First-principles data

tetragonal ZrSiO4 (I41/amd) / r²SCAN, at 300 K with vibrations / volume of the unit cell (Z = 4) 264.5 Å³
monoclinic HgC2H6 (P21/c) / r²SCAN+D4 / volume of the conventional unit cell (18 atoms) 196.4 Å³
hexagonal Co2CO (P-6m2) / DFT-PBE / volume of the unit cell (4 atoms) 33.74 Å³ / volume per atom 8.434 Å³
cubic Mg2Pb (Fm-3m) / DFT-PBE / cell volume 331.1 Å³ / number of formula units Z 4
CaRh6GeAs3 (P-6m2) / DFT-r2SCAN / unit cell volume 170.1 Å³ / number of atoms in the cell 11
orthorhombic CaScPd2Al4 (Amm2) / DFT-r2SCAN / unit-cell volume (16 atoms) 293.1 Å³
AuZn7 (Fm-3m) / DFT-r2SCAN / unit cell volume 467.5 Å³ / number of formula units Z 4
monoclinic In5N2As2Sb (Cm) / r²SCAN+rVV10 / volume of the conventional unit cell 461.3 Å³ / number of atoms in the cell 20 / volume per atom 23.06 Å³
tetragonal GaAl2N2As (I-4m2) / PET-OMAD-S (machine-learned potential) / cell volume V (12 atoms) 169.3 Å³
TiSi (P21/m) / DFT (LDA) / volume of the conventional unit cell 56.59 Å³ / number of atoms in the cell 4
rhombohedral CsBr3 (R-3m) / DFT-r2SCAN / unit-cell volume (hexagonal axes, 12 atoms) 458.3 Å³ / volume per atom 38.19 Å³
B2 AuCd / revPBE / unit cell volume 39.55 Å³ / number of formula units Z 1 / volume per atom 19.78 Å³
wurtz-kesterite Li2ZnSnS4 / DFT-r2SCAN / unit cell volume 342.9 Å³ / number of formula units Z 2
tetragonal MgCd4O5 (I-4) / r²SCANh / conventional cell volume 303.0 Å³ / number of formula units Z 2
tetragonal Pb3GeO4 (I4mm) / DFT-HSE06 / unit cell volume 318.2 Å³ / number of formula units Z 2
triclinic Li2CdAl2Te5 (P1) / HSEsol / conventional cell volume (10 atoms) 300.8 Å³